Computed values

When an Au-for-Fe substitution in rhombohedral BiFeO$_{3}$ [R3c] (1/8 substitution) is calculated with r²SCAN+rVV10, the substitution energy is 5.29 eV. When a Ga-for-Si substitution in Fe$_{5}$B$_{2}$Si [Fmmm] (1/4 substitution) is calculated with HSE06 (remark: doubtful: it includes the strain energy of another functional's geometry), the substitution energy is 0.73 eV. We ran vdW-DF on an O-for-N substitution (site 3 of 8) in GaAl$_{3}$B$_{4}$N$_{8}$ [Cm] (1/16 substitution) (remark: doubtful: it includes the strain energy of another functional's geometry) and found that its substitution energy is 0.48 eV. When a Ni-for-Pd substitution (site 2 of 3) in Ba$_{2}$Pd$_{4}$SnSb$_{3}$ [C222] (1/12 substitution) is calculated with r²SCAN+rVV10, the substitution energy is 0.77 eV.